Computed values

cubic VW (Fd-3m); PBEsol (remark: without LO-TO splitting); ω$_{max}$(Γ) 292 cm⁻¹
trigonal Mg$_{2}$Zn$_{2}$S$_{3}$Se (P3m1), +2% uniaxial strain along [11-20], other dimensions held; r2SCAN (remark: without LO-TO splitting); ω$_{max}$(Γ) 381 cm⁻¹